- CuP2MoSe6 (space group C2/c): r2SCAN+rVV10 (remark: another spin order may be lower) net magnetic moment 3.0 μB per formula unit
- Ni9O14 (space group C2): r2SCAN+U net magnetic moment 0.00 μB per formula unit
- syngenite K2Ca(SO4)2·H2O: r2SCAN net magnetic moment 0.00 μB per formula unit
- V11CrB8 (space group P2/m): PBE net magnetic moment 0.00 μB per formula unit
- cubic perovskite SrFeO3 (space group Pm-3m): HSE06 net magnetic moment 4.0 μB per formula unit
- NiPt6Mn2 (space group Fmmm): r2SCAN (remark: not the ground state) net magnetic moment 9.98 μB per formula unit
- Co7Fe (space group P4/mmm): vdW-DF-C09 net magnetic moment 13.65 μB per formula unit
- Ba3Ti2O7 (space group Fmm2): HSE06 net magnetic moment 0.00 μB per formula unit
- Ni4Co4Pt5Fe3Pd4 (space group I4mm): PBEsol (remark: another spin order may be lower) net magnetic moment 19.93 μB per formula unit
- CrCsSbAs (space group I4/mmm): r2SCAN+rVV10 (remark: the magnetic order is undecided) net magnetic moment 3.53 μB per formula unit
- Hf2ON (space group P-3m1): optB86b-vdW net magnetic moment 0.00 μB per formula unit
- GdTmIn (space group P63/mmc): LDA (remark: another spin order may be lower) net magnetic moment 8.11 μB per formula unit
- BaLuCuSe3 (space group Pnma): r2SCAN net magnetic moment 0.00 μB per formula unit
- magnesium sulfide (space group F-43m): PBE net magnetic moment 0.00 μB per formula unit
- NaSc3Bi2Te2 (space group R-3m): r2SCAN+rVV10 net magnetic moment 0.00 μB per formula unit
- LiVS2 (space group C2/m): optB88-vdW net magnetic moment 0.00 μB per formula unit
- NiCo3Rh2 (space group C2/m): HSE12s (remark: another spin order may be lower) net magnetic moment 9.97 μB per formula unit
- UHfS4 (space group Imma): r2SCAN+rVV10 net magnetic moment 2.00 μB per formula unit
- barium orthotitanate (space group Pnma): r2SCAN net magnetic moment 0.00 μB per formula unit
- TiGe2O6 (space group P42/mnm): r2SCAN net magnetic moment 0.00 μB per formula unit
- ZnGaCN3 (space group P-421m): HSE06+D3 net magnetic moment 0.00 μB per formula unit
- CrLiS2 (space group P-3m1): HSEsol (remark: not the ground state) net magnetic moment 3.0 μB per formula unit
- ZnHgCs2F6 (space group Fm-3m): HSEsol net magnetic moment 0.00 μB per formula unit
- MnCuO2 (space group C2/m): r2SCAN+U net magnetic moment 0.00 μB per formula unit
- NiSrNaO3 (space group Cmce): PBE+U net magnetic moment 0.00 μB per formula unit
- PmB4 (space group P4/mbm): r2SCAN (remark: 4f moments left out) net magnetic moment 0.00 μB per formula unit
- ZrK2Ge2O7 (space group C2/c): r2SCAN net magnetic moment 0.00 μB per formula unit
- AlFe4Zr (space group F-43m): r2SCAN net magnetic moment 7.48 μB per formula unit
- NiBa3O4 (space group R-3): r2SCAN+U net magnetic moment 0.00 μB per formula unit
- PdIrCoTi (space group Pmmm): r2SCAN net magnetic moment 1.65 μB per formula unit
- AuCu3-type Sn3Th (space group Pm-3m): r2SCAN net magnetic moment 0.00 μB per formula unit
- SnAl2CdSb4 (space group I-42m): r2SCAN+rVV10 net magnetic moment 0.00 μB per formula unit